Simulation summary

Task: estimate the DFT (r2SCAN) result for Ti8In4BN3 (space group P-3m1).
Answer: shear modulus 89.5 GPa, Young's modulus 220 GPa, Poisson ratio 0.23, density 6.27 g/cm³, hydrostatic bulk modulus 137 GPa and universal anisotropy index 0.01

Task: estimate the DFT-PBEsol result for Ba2Fe3IrAs4 (space group C222).
Answer: shear modulus 49 GPa and Young's modulus 124 GPa

Task: estimate the DFT (r2SCAN) result for RhPdPt2 (space group P4/mmm).
Answer: shear modulus 88.8 GPa, Young's modulus 236 GPa, Poisson ratio 0.33, density 16.7 g/cm³, hydrostatic bulk modulus 232 GPa and universal anisotropy index 0.52

Q: What does DFT (r2SCAN) give for Ba2SiO2S2 (space group P2_1/m)?
A: The shear modulus is 23.3 GPa, the Young's modulus is 59.5 GPa, the Poisson ratio is 0.28, the density is 4.28 g/cm³, the hydrostatic bulk modulus is 43.6 GPa and the universal anisotropy index is 0.40.

Q: What does DFT (r2SCAN) give for YGe2 (space group Cmmm)?
A: The shear modulus is 42.2 GPa, the Young's modulus is 107 GPa, the Poisson ratio is 0.27, the density is 6.03 g/cm³, the hydrostatic bulk modulus is 76.0 GPa and the universal anisotropy index is 1.7.

Task: estimate the DFT (r2SCAN) result for HgBeTe2 (space group I-42d).
Answer: shear modulus 25 GPa and Young's modulus 64 GPa

Q: What does DFT (r2SCAN) give for Ho2Co2Ga (space group Immm)?
A: The shear modulus is 36 GPa and the Young's modulus is 96 GPa.

Q: What does r²SCAN+rVV10 give for InGaBi2 (space group I-42d)?
A: The shear modulus is 20.3 GPa, the Young's modulus is 52.5 GPa, the Poisson ratio is 0.29, the density is 7.25 g/cm³, the hydrostatic bulk modulus is 41.5 GPa and the universal anisotropy index is 0.64.

Task: estimate the DFT (r2SCAN) result for Ni12Zn9Sn2Ge (space group Pmmm).
Answer: shear modulus 50 GPa and Young's modulus 135 GPa

Q: What does DFT (r2SCAN) give for WMo6Re2C9 (space group P-6m2)?
A: The shear modulus is 279 GPa and the Young's modulus is 674 GPa.

Q: What does DFT (r2SCAN) give for Y6ScMg5 (space group Immm)?
A: The shear modulus is 22.3 GPa, the Young's modulus is 57.2 GPa, the Poisson ratio is 0.28, the density is 3.45 g/cm³, the hydrostatic bulk modulus is 43.4 GPa and the universal anisotropy index is 3.2.

Task: estimate the r²SCAN+rVV10 result for NbW2Se2S4 (space group R3m).
Answer: shear modulus 35.2 GPa, Young's modulus 87.3 GPa, Poisson ratio 0.24, density 7.11 g/cm³, hydrostatic bulk modulus 40.3 GPa and universal anisotropy index 5.5